{"formula": "ZrTiGeH", "sg": "I4/mmm", "xc": "r2SCAN", "unit cell volume [Å³]": 222.1, "number of formula units Z": 4}
{"formula": "Cs3AgS", "sg": "P63/mmc", "xc": "SevenNet-l3i5 (machine-learned potential)", "remark": "doubtful: it relaxed to a cell whose proportions differ from the given one's by over 8%", "unit cell volume (Z = 2) [Å³]": 586.9}
{"formula": "NaIn2I3", "sg": "Immm", "xc": "SevenNet-0 (machine-learned potential)", "unit cell volume (12 atoms) [Å³]": 489.0, "volume per atom [Å³]": 40.75}
{"formula": "Zr2PdCu3Al2", "sg": "P3m1", "xc": "HISS", "unit cell volume (8 atoms) [Å³]": 126.5}
{"formula": "Ba7In3O2", "sg": "Cmmm", "xc": "r2SCAN", "unit cell volume (24 atoms) [Å³]": 804.2, "volume per atom [Å³]": 33.51}
{"formula": "antimony(V) chloride (SbCl5)", "sg": "P63/mmc", "xc": "rev-vdW-DF2", "unit cell volume (12 atoms) [Å³]": 374.4}
{"formula": "La2Be2SiO7", "sg": "C2/c", "xc": "r2SCAN", "unit cell volume (Z = 4) [Å³]": 551.0}
{"formula": "Al4Te2SeS", "sg": "Pm", "xc": "PBE+D3(BJ)", "unit cell volume [Å³]": 213.8, "number of formula units Z": 1}
{"formula": "CuSbOSe", "sg": "Pmc21", "xc": "r2SCAN", "unit cell volume [Å³]": 593.9, "number of formula units Z": 8, "volume per atom [Å³]": 18.56}
{"formula": "La2Pd6Al", "sg": "P-3m1", "xc": "PBEsol", "unit cell volume (Z = 1) [Å³]": 165.9}
{"formula": "NaSrPbNbO6", "sg": "F-43m", "xc": "PBEsol", "unit cell volume (Z = 4) [Å³]": 546.8}
{"formula": "Ba2Ga2SnGeSb6", "sg": "Pm", "xc": "PBEsol", "unit cell volume (12 atoms) [Å³]": 367.6, "volume per atom [Å³]": 30.63}